{"formula": "Cu3Rh", "sg": "Cmme", "xc": "PET-OMat-S (machine-learned potential)", "conventional cell volume (16 atoms) [Å³]": 203.2}
{"formula": "W2CrAlO8", "sg": "Cm", "xc": "r²SCAN+U", "conventional cell volume [Å³]": 248.6, "number of formula units Z": 2}
{"formula": "ZrC", "sg": "P6/mmm", "xc": "OFR2", "conventional cell volume [Å³]": 81.12, "number of formula units Z": 3}
{"formula": "Co2Y7Te2", "sg": "Imm2", "xc": "GGA-PBEsol", "volume of the conventional unit cell [Å³]": 551.4, "number of formula units Z": 2, "volume per atom [Å³]": 25.06}
{"formula": "Zn3RhBa2", "sg": "P63/mmc", "xc": "r²SCAN", "unit-cell volume [Å³]": 295.1, "number of atoms in the cell": 12}
{"formula": "BiKSSe", "sg": "R3m", "xc": "HSE06", "unit cell volume (hexagonal axes) [Å³]": 346.5, "number of formula units Z": 3, "volume per atom [Å³]": 28.87}
{"formula": "TiCr3Te8", "sg": "P-3m1", "xc": "r²SCAN+rVV10", "unit cell volume (12 atoms) [Å³]": 316.9}
{"formula": "monoclinic HfO2", "sg": "P21/c", "xc": "HSE06", "unit cell volume (Z = 4) [Å³]": 136.2}